compound; symmetry; theory; result
Li4PH; I4_1/a, no. 88; DFT (PBE); "volume of the unit cell 340.9 Å³; number of atoms in the cell 24"
Sc4As2S3; Immm; r²SCAN+rVV10; "volume of the unit cell (18 atoms) 375.7 Å³; volume per atom 20.87 Å³"
NaErMgCl6 (sodium erbium magnesium chloride); C2, no. 5; r²SCAN+rVV10; volume of the unit cell (Z = 2) 465.3 Å³
V-Fe-Al compound VFe2Al; Fm-3m, no. 225; DFT-LDA; "volume of the unit cell 175.3 Å³; number of atoms in the cell 16"
Ba-Ga-Al compound Ba2GaAl; R3m, no. 160; r²SCAN+rVV10; volume of the unit cell (hexagonal axes, 12 atoms) 478.1 Å³
CaMnAl2O6 (calcium manganese aluminum oxide); P2_12_12_1, no. 19; r²SCAN+U; "volume of the unit cell 782.4 Å³; number of formula units Z 8"
cadmium(II) chloride; R-3m, no. 166; PBEsol+D3; volume of the unit cell (hexagonal axes, 9 atoms) 211.1 Å³
AuScBr4 (gold scandium bromide); C2/m, no. 12; DFT-LDA; "volume of the unit cell 317.8 Å³; number of atoms in the cell 12"
TaMn2Ge; Fm-3m; r²SCAN+rVV10; volume of the unit cell (16 atoms) 229.0 Å³
Ba2YCu2F11 (barium yttrium copper fluoride); P3_2, no. 145; r²SCAN+U; "volume of the unit cell 684.0 Å³; number of atoms in the cell 48"
B2 RuAl; Pm-3m; r2SCAN meta-GGA; "volume of the unit cell 26.52 Å³; number of atoms in the cell 2"
AlSnS2 (aluminum tin sulfide); I4/mcm, no. 140; r²SCAN+SOC; volume of the unit cell (16 atoms) 381.7 Å³